Computed values

Within r2SCAN meta-GGA, zirconium diarsenide [Pnma] is found to have a net magnetic moment of 0.00 μB/formula unit.

Fe₇Co₅Pt₂ intermetallic [Cmmm] was studied in DFT (PBE) (remark: another spin order may be lower), where its total magnetic moment per formula unit equals 29.21 μB.

Within DFT-LDA, Pu₂O₂Se [P3̄m1] is found to have a total magnetic moment of 10.00 μB per formula unit.

SeO2 [Pbca] was studied in r²SCAN+rVV10, where its total spin moment equals 0.00 μB/formula unit.

GeTaO4 [Cmcm] was studied in r2SCAN meta-GGA, where its total spin moment equals 0.00 μB per formula unit.

Within r2SCAN meta-GGA, scandium gallium telluride (Sc₇Ga₂Te₂) [Imm2] is found to have a magnetic moment of 0.00 μB/formula unit.

Mg3ZnS4 [P2/m] was studied in r²SCANh, where its net magnetic moment equals 0.00 μB per formula unit.

Sc₂Ni₂In intermetallic [P4/mbm] was studied in r2SCAN meta-GGA, where its magnetic moment equals 0.00 μB/formula unit.